Calculated properties

Task: estimate the r2SCAN+rVV10 result for C5H8AgBrN2 (C2/c).
Answer: heat of formation -0.13 eV atom⁻¹

Q: What does DFT-r2SCAN give for ZnAu₆Ag₂ (P4₂/mnm, no. 136)?
A: The plasma frequency is 7.22 eV, the root-mean-square Fermi velocity is 11.2 ×10⁵ m/s, the figure of merit ρ0λ is 11.0 ×10⁻¹⁶ Ω m², the minimum plasma energy ħω_p is 6.93 eV, the highest plasma frequency ωp in any direction is 7.76 eV and the product of resistivity and electron mean free path along the most favourable axis is 9.62 ×10⁻¹⁶ Ω m².

Q: What does DFT-PBEsol give for LiLa2AgO2S2 (P-4m2)?
A: The calculated direct gap Eg,dir is 2.269 eV.

Task: estimate the r2SCAN+U result for NiSnF4 (P-1).
Answer: stiffness coefficient c11 81.2 GPa, stiffness coefficient c12 27.3 GPa, stiffness coefficient c13 19.3 GPa, stiffness coefficient c22 85.6 GPa, stiffness coefficient c23 18.6 GPa and stiffness coefficient c33 67.7 GPa

Task: estimate the r2SCAN+rVV10 with HSE06 band edges result for hexagonal MoTe₂(0001) with a hexagonal MoS₂(0001) overlayer.
Answer: band offset VBM(MoS₂) − VBM(MoTe₂) -0.322 eV and band offset CBM(MoS₂) − CBM(MoTe₂) -0.0840 eV
Experiment gives the interface of MoTe2 with MoS2 a valence band offset of 0.9 eV (in size, atomically thin van der Waals heterostructure, XPS and UV-Vis absorption) and a conduction band offset of 0.46 eV (in size, atomically thin van der Waals heterostructure, XPS and UV-Vis absorption).

Task: estimate the DFT-r2SCAN result for WBa₂O₃F₄ (Cc, no. 9).
Answer: incompressibility 65 GPa

Q: What does DFT-r2SCAN give for FeCa₂N₂ (C2/m, no. 12)?
A: The modulus of rigidity is 45.2 GPa, the E is 114 GPa, the Poisson's ratio ν is 0.26, the density ρ is 3.49 g/cm^3, the bulk modulus of elasticity is 77.1 GPa and the A^U is 0.74.

Task: estimate the DFT-r2SCAN result for BiCeSrKO₆ (P1̄, no. 2).
Answer: volume 15.4 Å³ per atom

Task: estimate the DFT-r2SCAN result for Al₂Sr₃P₄ (C2/c, no. 15).
Answer: mean Bader charge on strontium atoms 1.46 e, mean Bader charge on aluminum atoms 2.13 e and mean Bader charge on phosphorus atoms -2.16 e

Task: estimate the r2SCAN + SOC result for p-type transport in palladium pyrophosphate (C2/c, no. 15) (remark: The undoped crystal's own electrons and holes change the coefficient by 10 μV/K or more up to 10¹⁹ per cm³ at 900 K, and the second set's often at heavier doping and lower temperature too. Those values, of which some even have their sign reversed, hang on the gap, and on giving electrons and holes the same relaxation time. r2SCAN usually makes a gap too narrow. HSE06 gives these bands a gap of 2.85 eV; The holes are so heavy that they may hop rather than move in bands, which the calculation assumes).
Answer: highest power factor normalised by the relaxation time at 300 K 6.2 ×10¹⁰ W/(m K² s), highest power factor normalised by the relaxation time at 600 K 5.7 ×10¹⁰ W/(m K² s) and highest power factor normalised by the relaxation time at 900 K 5.2 ×10¹⁰ W/(m K² s)

Q: What does DFT-r2SCAN give for HfRhGa (P-62m)?
A: The Fermi-level DOS including spin-orbit effects is 0.65 per eV per atom.

Task: estimate the r2SCAN with HSE06 band edges result for the Si_Al defect in Al₄Sc₂Sr₆O₁₅ (C2, no. 5) (4c site (0.02, 0.5, 0.23), most favorable growth conditions for this defect).
Answer: formation energy ΔEf with the Fermi level at the center of the bandgap -0.97 eV

Task: estimate the WC result for the (110) ZnAgYLa surface (P4mm, no. 99) (5.1 Å thick film).
Answer: electronic density of states near the Fermi level (within about 0.2 eV) 1.345 states/eV per atom

Task: estimate the DFT-PBEsol result for LiLaYC3O9F (P3m1).
Answer: ΘD (elastic) 467.3 K

Q: What does r2SCAN+rVV10 give for monolayer SnSe2 on RuAl(110) (remark: the sheet didn't stay whole)?
A: The rigid work of separation is 4.312 J m-2, the interlayer spacing at the contact is 1.968 Å, the work function Φ of the contact is 4.836 eV and the vacuum-level shift ΔE_vac upon sheet adsorption is 0.612 eV.

Task: estimate the DD-RSH-CAM result for the Se_Zn defect in zinc-blende ZnSe.
Answer: zero-phonon line energy E_ZPL for capture of an electron by the defect with charge +1 2.10 eV, Franck-Condon shift dFC for capture of an electron by a center of charge +1 0.54 eV, mean phonon energy ħω for electron capture at q = +1 23 meV, classical electron capture barrier ΔEb (initial charge +1) 1.11 eV, emission peak energy for radiative electron capture in charge state +1 1.55 eV and photoluminescence linewidth at 300 K for recombination of a conduction-band electron with the defect in charge state +1 0.41 eV